Calculated properties

crystal & symmetry & system & functional & remark & result & observed \\
\hline
InGaSe2 & R3m & - & PBEsol+D3(BJ) & - & hole effective mass m$_{h}$* harmonically averaged over directions 0.121 mₑ & - \\
wurtzite CdSe & P63mc & at 1 GPa & GLLB-SC & - & hole effective mass m$_{h}$* harmonically averaged over directions 0.263 mₑ & CdSe (P63mc) at ambient pressure: hole mass = 0.6 m_e (density-of-states) \\
K$_{2}$HF & P4/mmm, tetragonal & - & r2SCAN+rVV10 & - & hole effective mass m$_{h}$* harmonically averaged over directions 1.241 mₑ; energy relative to the composition-weighted average of KF and KH in their Fm$\bar{3}$m forms 9.863 meV atom⁻¹ & - \\
LiBeSb & P4/nmm, tetragonal & - & GGA-PBEsol & - & hole effective mass m$_{h}$* harmonically averaged over directions 0.225 mₑ; Hill shear modulus 23.28 GPa; Young's modulus (Voigt–Reuss–Hill average) 59.28 GPa; single-crystal elastic constant C11 122.0 GPa; single-crystal elastic constant C12 8.72 GPa & - \\
PbZn$_{2}$S$_{2}$Se & I$\bar{4}$m2, tetragonal & - & GGA-PBEsol & - & hole effective mass m$_{h}$* harmonically averaged over directions 0.387 mₑ & - \\
SnPtSe$_{4}$ & C2/m, monoclinic & - & r2SCAN+rVV10 & doubtful & hole effective mass m$_{h}$* harmonically averaged over directions 0.443 mₑ & - \\
calcite (CaCO$_{3}$) & - & -1.5% uniaxial strain along [0001] & DFT-LDA & - & hole effective mass m$_{h}$* harmonically averaged over directions 2.319 mₑ & - \\
ordered Ge$_{0.5}$Si$_{0.5}$C & P$\bar{4}$m2, tetragonal & -1% uniaxial strain along [001] & mBJ+SOC & - & hole effective mass m$_{h}$* harmonically averaged over directions 0.450 mₑ & - \\